r2SCAN meta-GGA run on TiTa3C (space group P4/nmm) finished: unit-cell volume (Z = 2) = 152.4 Å³, volume per atom = 15.24 Å³
r2SCAN+rVV10 run on NaCa2AlSi2 (space group Ibam) finished: volume of the unit cell (Z = 4) = 553.4 Å³
MACE-MPA-0 (machine-learned potential) run on Be3ZnS2Se2 (space group P3m1) finished: unit cell volume (Z = 1) = 141.1 Å³, volume per atom = 17.64 Å³
RPBE run on ordered Mg0.5Cd0.5Te (space group P3m1) finished: volume of the conventional unit cell (4 atoms) = 145.9 Å³